DFT results

Sc4SnO2Se (space group P-6m2)
functional: r²SCAN
unit cell volume (Z = 1): 128.1 Å³

NH4MnF3 (space group Pnma)
functional: r²SCAN+U
cell volume V (Z = 4): 302.8 Å³

WNbCr2C3 (tungsten niobium chromium carbide) (space group Cm)
functional: MACE-MPA-0 (machine-learned potential)
cell volume: 146.1 Å³
number of atoms in the cell: 14
volume per atom: 10.43 Å³

intermetallic PdPtZn2 (space group I4/mmm)
functional: BEEF-vdW
volume of the unit cell: 118.6 Å³
number of formula units Z: 2

RbYSe2 (rubidium yttrium selenide) (space group R3m)
functional: PET-OMat-S (machine-learned potential)
conventional cell volume (hexagonal axes, 12 atoms): 376.0 Å³
volume per atom: 31.34 Å³

La3In4Ge2 (lanthanum indium germanide) (space group C2/m)
functional: GGA-PBEsol
volume of the conventional unit cell: 479.0 Å³
number of formula units Z: 2
volume per atom: 26.61 Å³

C2H9N4O4Sb (space group Cc)
functional: SevenNet-0+D3(BJ) (machine-learned potential)
volume of the conventional unit cell (80 atoms): 745.6 Å³
volume per atom: 9.319 Å³

SrNiAs (strontium nickel arsenide) (space group P-6m2)
functional: r²SCAN
volume of the conventional unit cell: 64.62 Å³
number of formula units Z: 1